First-principles data

## TbLu3Br6 [P2/m]
r2SCAN+rVV10 results
unit cell volume (20 atoms): 571.4 Å³
volume per atom: 28.57 Å³

## CsNbCl6 [F-43m, #216]
DFT (PBE) results
volume of the conventional unit cell (32 atoms): 1219 Å³
volume per atom: 38.09 Å³